compound & symmetry & system & functional & result \\
\hline
Ag3O & P-31m & (10-10) surface plane, O termination above 2 Ag & r²SCAN & displacement of surface oxygen atoms away from the middle of the slab -0.01 Å \\
Co2Pt3 & I4/mmm & (101) surface plane, Co termination above Pt & r²SCAN & displacement of surface cobalt atoms away from the middle of the slab -0.27 Å \\
Cu5Zn2Ga2 & C2/m & (510) surface plane, Ga termination above Cu5Zn2 & r²SCAN & displacement of surface gallium atoms away from the middle of the slab 0.11 Å \\
rhombohedral La2NiMnO6 & R-3 & (11-20) surface, ending in O over O and O & r²SCAN+U & displacement of surface oxygen atoms away from the middle of the slab -0.26 Å \\
MgPt5Ge & P4/mmm & (100) surface plane, a half layer of MgPt2 termination above Pt3Ge & r²SCAN & displacement of surface magnesium atoms away from the middle of the slab -0.09 Å; displacement of surface platinum atoms away from the middle of the slab -0.09 Å \\
RbBaPS4 & Pnma & (101) surface, ending in Rb over 2 S & r²SCAN+rVV10 & displacement of surface rubidium atoms away from the middle of the slab 0.01 Å \\
BaRh2Si2 & P2_1/c & (001) surface plane, a half layer of Ba termination above Rh, Si, Rh, Si, Si, Rh, Si, Rh, 2 Ba and Rh & r²SCAN & displacement of surface barium atoms away from the middle of the slab -0.03 Å \\
Co3GaGe2 & P6/mmm & (0001) surface, ending in half a plane of Ge over Co3Ga & r²SCAN & displacement of surface germanium atoms away from the middle of the slab -0.08 Å \\
C12H8Ag2N4 & C2/c & (100) surface, ending in half a plane of Ag over N & r²SCAN+rVV10 & displacement of surface silver atoms away from the middle of the slab -1.01 Å \\
Er6MnBi2 & P-62m & (10-10) surface plane, Er termination above Bi & r²SCAN+rVV10 & displacement of surface erbium atoms away from the middle of the slab -0.21 Å \\
gamma-Cu3Sn & Fm-3m & (111) surface, ending in half a plane of Cu over Cu and Sn & r²SCAN & displacement of surface copper atoms away from the middle of the slab -0.43 Å \\
Bi3CuO6 & P2/m & (110) surface plane, O termination above O and BiO & r²SCAN & displacement of surface oxygen atoms away from the middle of the slab -0.38 Å \\
Ti3CO2 & Fddd & (001) surface plane, a half layer of Ti2O2 termination above Ti2CO & r²SCAN & displacement of surface titanium atoms away from the middle of the slab -0.31 Å; displacement of surface oxygen atoms away from the middle of the slab -0.19 Å \\
TiNiP & Pnma & (210) surface plane, P termination above Ti & r²SCAN & displacement of surface phosphorus atoms away from the middle of the slab 0.01 Å \\
V10Mn & C2/m & (010) surface plane, V10Mn termination above V10Mn & r²SCAN & displacement of surface manganese atoms away from the middle of the slab -0.11 Å \\
sulphotsumoite (Bi3Te2S) & - & (0001) surface plane, S termination above Bi & r²SCAN+rVV10 & displacement of surface sulfur atoms away from the middle of the slab 0.00 Å \\